Simulation summary

compound & space group & theory & remark & result \\
\hline
HfV$_{3}$S$_{5}$Te$_{3}$ & P3m1, trigonal & rev-vdW-DF2 & another spin order may be lower & magnetic moment 2.03 μB/formula unit \\
YMg$_{3}$Ni$_{7}$Rh & R3m, rhombohedral & r2SCAN meta-GGA & - & magnetic moment per formula unit 2.30 μB \\
Na$_{2}$CeTe$_{2}$F & Cmmm, orthorhombic & DFT (PBE) & another spin order may be lower & total magnetic moment per formula unit 1.00 μB \\
CoPtCu$_{2}$ & P4mm, tetragonal & DFT (PBEsol) & another spin order may be lower & total magnetic moment per formula unit 1.84 μB \\